Computed values

## In3Te2Se2 in C2/m
r2SCAN+rVV10 results
K0: 46 GPa

## TaW2Ti in Imm2
PBEsol results
K0: 227 GPa

## NpB2O6 in C2
r2SCAN+rVV10 results
K0: 54 GPa

## Y(IO3)3 in P21/c
r2SCAN results
K0: 28 GPa

## V2GeC MAX phase
MS2 results
K0: 203 GPa
experiment: bulk modulus 165 GPa (MAX phase)

## GaSeS in P1
r2SCAN+rVV10 results
K0: 29 GPa

## Mg3Cd4ZnO8 in Pmm2
MACE-MPA-0 (machine-learned potential) results
K0: 135 GPa

## SrRh6Sn3Si in P-6m2
r2SCAN results
K0: 157 GPa

## MgZr2N in R3m
PET-OMat-S (machine-learned potential) results
K0: 82 GPa

## RbCrO3Cl (rubidium chlorochromate) in P21/c
r2SCAN results
K0: 16 GPa

## V4MnNi10 in Immm
r2SCAN results
K0: 219 GPa

## La2CuAsS5 in Cmc21
r2SCAN results
K0: 66 GPa

## VNbP2 in Pmc21
PET-MAD-S 1.6 (machine-learned potential) results
K0: 136 GPa

## DyCu3Mn4O12 in Im-3
r2SCAN+U results
K0: 222 GPa

## CdMg6S7 in R3m
PBEsol results
K0: 58 GPa

## AlIr(OH)6 in P21
r2SCAN results
K0: 101 GPa

## SrYCd4 in I-4m2
PBEsol results
K0: 48 GPa

## SiO2 in Ia-3d
PBEsol results
K0: 93 GPa
experiment: SiO2 (amorphous): bulk modulus 36 GPa

## Sr8Co3N8 in C2/m
r2SCAN results
K0: 61 GPa

## CaLaGdCu6 in P6/mmm
PBEsol results
K0: 71 GPa

## Ba3Zn2Ga4 in C2/m
r2SCAN results
K0: 38 GPa

## Pt4AgZn3 in I4/mmm
SevenNet-l3i5 (machine-learned potential) results
K0: 181 GPa